Calculated properties

## NdRe6Si2 (I4/mmm)
PBEsol results
volume of the conventional unit cell: 289.6 Å³
number of formula units Z: 2